First-principles data

r2SCAN with HSE06 band edges run on Li4SrP2 in #166, Li vacancy, Wyckoff 6c, x = 0, y = 0, z = 0.43, in the chemical potential limit that most favors the defect finished: formation energy with the Fermi level at midgap = 0.55 eV
r2SCAN with HSE06 band edges run on Mg2GeS4 in Pnma, Ge on S's site, site 8d at 0.17 0.52 0.25, in the growth that favours it most finished: formation energy with the Fermi level at midgap = 2.96 eV
r2SCAN with HSE06 band edges run on Ba2CaC6O6N6 in R-3, La on Ca's site, in equilibrium with the phases into which the crystal would decompose (remark: further charges may be stable) finished: formation energy with the Fermi level at midgap = 0.45 eV
r2SCAN with HSE06 band edges run on La3NbO4Se2F2 in #62, O vacancy, Wyckoff 4c, x = 0.28, y = 0.25, z = 0.4, in the chemical potential limit that most favors the defect (remark: further charges may be stable; By its imaginary polar vibration the perfect crystal would distort at 0 K, and these numbers are for the undistorted form) finished: formation energy with the Fermi level at midgap = 1.24 eV
r2SCAN+rVV10 with HSE06 band edges run on Na3Tm2InSe6 in C2/m, In vacancy, in the growth that favours it most (remark: further charges may be stable) finished: formation energy with the Fermi level at midgap = 1.69 eV
r2SCAN with HSE06 band edges run on Bi3Al5O12 in Ia-3d, N on O's site, in the growth that favours it most (remark: further charges may be stable) finished: formation energy with the Fermi level at midgap = 2.64 eV
r2SCAN+rVV10 with HSE06 band edges run on antifluorite potassium telluride, K vacancy, at the chemical potential limit most favorable to the defect (remark: further charges may be stable) finished: formation energy with the Fermi level at midgap = 0.86 eV
r2SCAN+rVV10 with HSE06 band edges run on AsSe2 in #5, P substitutional on Se, Wyckoff 4c, x = 0.03, y = 0.28, z = 0.93, in the chemical potential limit that most favors the defect finished: formation energy with the Fermi level at midgap = 0.68 eV
r2SCAN+rVV10 with HSE06 band edges run on CH10AlFN2O6P2 in #63, S substitutional on N, host decomposition products as atomic reservoirs finished: formation energy with the Fermi level at midgap = 2.31 eV
r2SCAN+rVV10 with HSE06 band edges run on KSb in P21/c, Ge on Sb's site, site 4e at 0.32 0.6 0.29, in the growth that favours it most finished: formation energy with the Fermi level at midgap = 0.50 eV
r2SCAN with HSE06 band edges run on ZnBeSe2 in #122, Be self-interstitial, at the chemical potential limit most favorable to the defect (remark: further charges may be stable) finished: formation energy with the Fermi level at midgap = 3.00 eV
r2SCAN with HSE06 band edges run on half-Heusler TiPtGe, Sb substitutional on Ge, at the chemical potential limit most favorable to the defect (remark: further charges may be stable) finished: formation energy with the Fermi level at midgap = 0.09 eV